Sc3Ni6ZnIn2 [Immm] by r²SCAN+rVV10 => conventional cell volume (24 atoms) 344.3 Å³
MnTi6C3O6 [P-31m] by r2SCAN => conventional cell volume 176.2 Å³, number of formula units Z 1, volume per atom 11.01 Å³